Calculated properties

## ZnIn2SnP4 (I-42m, tetragonal)
Boltzmann equation in r2SCAN+rVV10 results
share of the lattice thermal conductivity that is tunnelling between modes at 300 K by the Boltzmann equation in r2SCAN: 0.18 %
ratio of the best direction's lattice thermal conductivity to the worst's at 300 K by the Boltzmann equation in r2SCAN: 1.01
lattice thermal conductivity in its worst direction at 300 K by the Boltzmann equation in r2SCAN: 39.51 W/(m K)
mean width of the phonons, as a share of their frequency, at 300 K by the Boltzmann equation in r2SCAN: 0.32 %
mean lattice thermal conductivity at 300 K by the Boltzmann equation in r2SCAN: 39.59 W/(m K)

## Sr3Ga2As4 (C2/c)
Boltzmann equation in r2SCAN+rVV10 results
share of the lattice thermal conductivity that is tunnelling between modes at 300 K by the Boltzmann equation in r2SCAN: 10.76 %
ratio of the best direction's lattice thermal conductivity to the worst's at 300 K by the Boltzmann equation in r2SCAN: 1.42
lattice thermal conductivity in its worst direction at 300 K by the Boltzmann equation in r2SCAN: 1.41 W/(m K)
mean width of the phonons, as a share of their frequency, at 300 K by the Boltzmann equation in r2SCAN: 1.72 %
mean lattice thermal conductivity at 300 K by the Boltzmann equation in r2SCAN: 1.80 W/(m K)
mean lattice thermal conductivity in r2SCAN with dispersion forces at 300 K in grains of 20 nm: 0.907 W/(m K)

## GaTaO4 (Pnc2, orthorhombic)
Boltzmann equation in r2SCAN results
share of the lattice thermal conductivity that is tunnelling between modes at 300 K by the Boltzmann equation in r2SCAN: 7.00 %
ratio of the best direction's lattice thermal conductivity to the worst's at 300 K by the Boltzmann equation in r2SCAN: 1.50
lattice thermal conductivity in its worst direction at 300 K by the Boltzmann equation in r2SCAN: 5.06 W/(m K)
mean width of the phonons, as a share of their frequency, at 300 K by the Boltzmann equation in r2SCAN: 2.50 %
mean lattice thermal conductivity at 300 K by the Boltzmann equation in r2SCAN: 6.70 W/(m K)
mean lattice thermal conductivity in r2SCAN at 300 K in grains of 20 nm: 3.1 W/(m K)

## CdZn2S3 (Cc, monoclinic)
Boltzmann equation in r2SCAN results
share of the lattice thermal conductivity that is tunnelling between modes at 300 K by the Boltzmann equation in r2SCAN: 1.25 %
ratio of the lattice thermal conductivity in r2SCAN at 300 K in the best direction to that in the worst: 1.14
lattice thermal conductivity in r2SCAN at 300 K in the worst direction: 9.83 W/(m K)
mean width of the phonons, as a share of their frequency, in r2SCAN at 300 K: 1.4 %
mean lattice thermal conductivity at 300 K by the Boltzmann equation in r2SCAN: 10.47 W/(m K)